DFT results

1. Ba5As3H (P63/mcm, no. 193): HSE06 calculated E_gap 1.11 eV
2. SmNiRuGe2 (I-4m2, no. 119), under 3 GPa pressure: PBEsol+U calculated E_gap 0.00 eV
3. Mg2Pd5Ag2Au3 (C2/m, no. 12): r2SCAN calculated E_gap 0.00 eV
4. FeScF5 (P21/c, no. 14): HSE06 calculated E_gap 4.34 eV
5. BaTi4(PO4)6 (R-3): HSE06 calculated E_gap 4.65 eV
6. NaLaMgTeO6 (Pc): HSE06 calculated E_gap 4.88 eV
7. Ba2CaP2 (P21/c, no. 14): HSE06 calculated E_gap 2.18 eV
8. ordered CdS0.25Te0.75 (R3m, no. 160): B3LYP calculated E_gap 1.41 eV
9. Sc2Ga4O9 (C2/m, no. 12): HSE06 calculated E_gap 4.75 eV
10. CaMg3Se4 (Cm, no. 8), under 3 GPa pressure: HSEsol calculated E_gap 2.76 eV
11. CdAuF5 (P-1, no. 2), -2.25% (001) biaxial strain, out-of-plane dimension fixed: GLLB-SC calculated E_gap 3.64 eV
12. dreyerite (bismuth vanadate), +2.25% (001) biaxial strain, out-of-plane dimension fixed: HISS calculated E_gap 4.67 eV
13. CoGaV3Se8 (R3m, no. 160): HSE06 calculated E_gap 1.26 eV
14. IrBrCl2 (Cm, no. 8): r2SCAN+rVV10 calculated E_gap 1.97 eV
15. Cs2AgYbCl6 (Fm-3m, no. 225): HSE06 calculated E_gap 2.59 eV
16. Sr2Ag2Al (Immm, no. 71): HSE06 calculated E_gap 0.00 eV
17. SrZnAsH (P3m1, no. 156): QSGW calculated E_gap 2.47 eV
18. CsAlS2 (C2/c), -2.25% uniaxial strain along [010], other dimensions held: PBEsol calculated E_gap 3.55 eV
19. BaAg2O2 (I41/amd): GW (G0W0@r2SCAN) calculated E_gap 3.27 eV
20. PbFe4As10O22 (P-1, no. 2): HISS (remark: not the ground state) calculated E_gap 3.19 eV
21. Hg6SSeTe4 (P3m1, no. 156), at the lattice parameters of Cd6SSeTe4: HSE06 calculated E_gap 0.00 eV
22. Y2NiGe3 (Pmm2): r2SCAN calculated E_gap 0.00 eV
23. AgCd2InS4 (Cm, no. 8): an optimally tuned hybrid with spin-orbit coupling calculated E_gap 1.61 eV
24. GaCr3S6 (P3m1, no. 156): HSE06 calculated E_gap 0.50 eV